Computed values

We ran r²SCAN on La3MnN5 in I4/mcm and found that its La 5d partial density of states at the Fermi level per eV per La atom is 0.11, its La 4f partial density of states at the Fermi level per eV per La atom is 0.039, its Mn 3d partial density of states at the Fermi level per eV per Mn atom is 1.19 and its N 2p partial density of states at the Fermi level per eV per N atom is 0.29.
When Ni12GeSb3 in P4/mmm is calculated with r²SCAN, the Ni 3d partial density of states at the Fermi level per eV per Ni atom is 0.82, the Ge 4s partial density of states at the Fermi level per eV per Ge atom is 0.021, the Ge 4p partial density of states at the Fermi level per eV per Ge atom is 0.26, the Sb 5s partial density of states at the Fermi level per eV per Sb atom is 0.019 and the Sb 5p partial density of states at the Fermi level per eV per Sb atom is 0.56.
When Sc3VNi12 in P4/mmm is calculated with r²SCAN, the Sc 3d partial density of states at the Fermi level per eV per Sc atom is 0.11, the V 3d partial density of states at the Fermi level per eV per V atom is 0.26 and the Ni 3d partial density of states at the Fermi level per eV per Ni atom is 0.51.
When ErMo6Se8 in R-3 is calculated with r²SCAN, the Er 5d partial density of states at the Fermi level per eV per Er atom is 0.19, the Mo 4d partial density of states at the Fermi level per eV per Mo atom is 0.81 and the Se 4p partial density of states at the Fermi level per eV per Se atom is 0.26.
When CaAuZn2Sn in I4mm is calculated with r²SCAN, the Ca 3d partial density of states at the Fermi level per eV per Ca atom is 0.39, the Au 5d partial density of states at the Fermi level per eV per Au atom is 0.072, the Zn 3d partial density of states at the Fermi level per eV per Zn atom is 0.011, the Sn 5s partial density of states at the Fermi level per eV per Sn atom is 0.026 and the Sn 5p partial density of states at the Fermi level per eV per Sn atom is 0.67.
When SrAu4Sn in C2/m is calculated with r²SCAN, the Sr 4d partial density of states at the Fermi level per eV per Sr atom is 0.43, the Au 5d partial density of states at the Fermi level per eV per Au atom is 0.091, the Sn 5s partial density of states at the Fermi level per eV per Sn atom is 0.056 and the Sn 5p partial density of states at the Fermi level per eV per Sn atom is 0.70.
We ran r²SCAN on Sc2Cu2Zn3 in C2/m and found that its Sc 3d partial density of states at the Fermi level per eV per Sc atom is 1.16, its Cu 3d partial density of states at the Fermi level per eV per Cu atom is 0.083 and its Zn 3d partial density of states at the Fermi level per eV per Zn atom is 0.011.
When La8CuIn2 in C2/m is calculated with r²SCAN, the La 5d partial density of states at the Fermi level per eV per La atom is 0.80, the La 4f partial density of states at the Fermi level per eV per La atom is 0.098, the Cu 3d partial density of states at the Fermi level per eV per Cu atom is 0.10, the In 5s partial density of states at the Fermi level per eV per In atom is 0.016 and the In 5p partial density of states at the Fermi level per eV per In atom is 0.21.
We ran r²SCAN on Sr2AuSi3 in Fmmm and found that its Sr 4d partial density of states at the Fermi level per eV per Sr atom is 0.14, its Au 5d partial density of states at the Fermi level per eV per Au atom is 0.020 and its Si 3p partial density of states at the Fermi level per eV per Si atom is 0.10.
When MnNi3 in R-3m is calculated with r²SCAN, the Mn 3d partial density of states at the Fermi level per eV per Mn atom is 0.38 and the Ni 3d partial density of states at the Fermi level per eV per Ni atom is 0.56.
We ran r²SCAN on Zn6Ga in R-3 and found that its Zn 3d partial density of states at the Fermi level per eV per Zn atom is 0.006, its Ga 4s partial density of states at the Fermi level per eV per Ga atom is 0.095 and its Ga 4p partial density of states at the Fermi level per eV per Ga atom is 0.37.
We ran r²SCAN on LaY12In3 in P4/mmm and found that its La 5d partial density of states at the Fermi level per eV per La atom is 0.93, its La 4f partial density of states at the Fermi level per eV per La atom is 0.11, its Y 4d partial density of states at the Fermi level per eV per Y atom is 0.87, its In 5s partial density of states at the Fermi level per eV per In atom is 0.013 and its In 5p partial density of states at the Fermi level per eV per In atom is 0.31.
We ran r²SCAN on CaPd5Au7 in Imm2 and found that its Ca 3d partial density of states at the Fermi level per eV per Ca atom is 0.12, its Pd 4d partial density of states at the Fermi level per eV per Pd atom is 0.57 and its Au 5d partial density of states at the Fermi level per eV per Au atom is 0.11.
We ran r²SCAN on CaRh2Ga2 in P4/nmm and found that its Ca 3d partial density of states at the Fermi level per eV per Ca atom is 0.16, its Rh 4d partial density of states at the Fermi level per eV per Rh atom is 0.32, its Ga 4s partial density of states at the Fermi level per eV per Ga atom is 0.051 and its Ga 4p partial density of states at the Fermi level per eV per Ga atom is 0.30.
When La4Sn2N in P21/m is calculated with r²SCAN, the La 5d partial density of states at the Fermi level per eV per La atom is 0.26, the La 4f partial density of states at the Fermi level per eV per La atom is 0.029, the Sn 5s partial density of states at the Fermi level per eV per Sn atom is 0.005, the Sn 5p partial density of states at the Fermi level per eV per Sn atom is 0.082 and the N 2p partial density of states at the Fermi level per eV per N atom is 0.026.
When LaMg3Sn2 in C2/m is calculated with r²SCAN, the La 5d partial density of states at the Fermi level per eV per La atom is 1.01, the La 4f partial density of states at the Fermi level per eV per La atom is 0.13, the Sn 5s partial density of states at the Fermi level per eV per Sn atom is 0.045 and the Sn 5p partial density of states at the Fermi level per eV per Sn atom is 0.27.
We ran r²SCAN on Nb2MoIr in P4/mmm and found that its Nb 4d partial density of states at the Fermi level per eV per Nb atom is 0.78, its Mo 4d partial density of states at the Fermi level per eV per Mo atom is 0.27 and its Ir 5d partial density of states at the Fermi level per eV per Ir atom is 0.77.
When SrBi in P6_3/mmc is calculated with r2SCAN+rVV10, the Sr 4d partial density of states at the Fermi level per eV per Sr atom is 0.13, the Bi 6s partial density of states at the Fermi level per eV per Bi atom is 0.015 and the Bi 6p partial density of states at the Fermi level per eV per Bi atom is 0.40.
We ran r²SCAN on Ti3Ni2Rh in P2/m and found that its Ti 3d partial density of states at the Fermi level per eV per Ti atom is 1.09, its Ni 3d partial density of states at the Fermi level per eV per Ni atom is 0.51 and its Rh 4d partial density of states at the Fermi level per eV per Rh atom is 0.29.
We ran r²SCAN on CaCo4Zn8 in I4/mmm and found that its Ca 3d partial density of states at the Fermi level per eV per Ca atom is 0.40, its Co 3d partial density of states at the Fermi level per eV per Co atom is 0.34 and its Zn 3d partial density of states at the Fermi level per eV per Zn atom is 0.007.
When Sc4Pt3Sn in R-3m is calculated with r²SCAN, the Sc 3d partial density of states at the Fermi level per eV per Sc atom is 0.71, the Pt 5d partial density of states at the Fermi level per eV per Pt atom is 0.19, the Sn 5s partial density of states at the Fermi level per eV per Sn atom is 0.033 and the Sn 5p partial density of states at the Fermi level per eV per Sn atom is 0.19.
We ran r2SCAN+rVV10 on Y8Au3Te4Se in R-3m and found that its Y 4d partial density of states at the Fermi level per eV per Y atom is 1.01, its Au 5d partial density of states at the Fermi level per eV per Au atom is 0.062, its Te 5s partial density of states at the Fermi level per eV per Te atom is 0.010, its Te 5p partial density of states at the Fermi level per eV per Te atom is 0.11 and its Se 4p partial density of states at the Fermi level per eV per Se atom is 0.072.
When U3Sb4 in I-43d is calculated with r2SCAN+rVV10, the U 6d partial density of states at the Fermi level per eV per U atom is 0.26, the U 5f partial density of states at the Fermi level per eV per U atom is 0.91, the Sb 5s partial density of states at the Fermi level per eV per Sb atom is 0.010 and the Sb 5p partial density of states at the Fermi level per eV per Sb atom is 0.23.
When Ba3SrPd in Pm-3m is calculated with r²SCAN, the Ba 5d partial density of states at the Fermi level per eV per Ba atom is 0.72, the Sr 4d partial density of states at the Fermi level per eV per Sr atom is 0.81 and the Pd 4d partial density of states at the Fermi level per eV per Pd atom is 0.035.